First-principles data

compound, symmetry, system, method, remark, result
cubic TaC(100) on a rhombohedral RbLaSe2(0001) substrate, -, -, r²SCAN+rVV10, this method failed a lab check: work of separation, work of separation (WoS) 0.23 J/m2
Cs3Hg2SnBr9, P-3m1, -, r²SCAN+rVV10, -, computed electronic band gap E_g with SOC included 0.00 eV
YPt4Ga2, P42/mnm, -, DFT-r2SCAN, -, density of states at the Fermi energy including spin-orbit interaction 0.32 per eV per atom
Y2Ni3Al5, Cmc2_1, -, DFT-r2SCAN, -, unscreened Drude plasma frequency ħω_p 3.42 eV; minimum unscreened ħω_p over polarizations 1.64 eV; lowest plasmon energy 15.58 eV; solar absorptance at zero transmittance 41 %; luminous transmittance T_lum for a 10 nm thin film 25 %; hyperbolic window width 0.00 eV
Ta3Ag/a-SiO2 interface, -, -, r²SCAN with HSE06 band edges, a learned potential made the glass; doubtful, hole barrier height 5.351 eV
CsLa2CuTeSe3, Cmcm, V(Te) (q = 0) center, r²SCAN+rVV10, -, M_tot(with vacancy) − M_tot(pristine) 0.40 μ_B
Cu2NiMoO6, R3, -, PBEsol+SOC, -, total magnetic moment per atom 0.3 μ_B/atom
Ni3Pd2AuSe8, R3m, -, DFT-r2SCAN, -, mean Ni spin moment together with the spin it induces in its surroundings 0.45 μ_B
TiS2, P6_3/mmc, -, r²SCAN+rVV10 shifted to the HSE06 gap, -, computed optical absorption onset relative to E_g 0.56 eV; absorption threshold for vertical transitions at α = 10 μm⁻¹ 1.23 eV; absorption coefficient at 589 nm from direct transitions 23 per μm; photovoltaic efficiency limit of a 0.5 μm film from direct optical transitions 12.1 %
K3HoTm2S6, C2/m, -, r²SCAN+rVV10, -, volume 25 Å3/atom
orthorhombic Ba2In2O5, -, -, DFT-r2SCAN, -, phonon free energy F_ph(50 K) 47 meV/atom; phonon free energy F_ph(100 K) 44 meV/atom; phonon free energy F_ph(200 K) 29 meV/atom; phonon free energy F_ph(298 K) 5 meV/atom; phonon free energy F_ph(600 K) -109 meV/atom; phonon free energy F_ph(1000 K) -317 meV/atom
Ba2ZnAl, R3m, -, r²SCAN+rVV10, -, principal EFG component V_zz at the Zn site 6.46 ×10²¹ V/m²; Zn-site field-gradient asymmetry parameter 0.00; unsigned quadrupole coupling constant (QCC) of Zn 19.0 MHz; highest pure quadrupole resonance frequency of zinc 5.71 MHz; principal EFG component V_zz at the Al site -0.22 ×10²¹ V/m²; Al-site field-gradient asymmetry parameter 0.00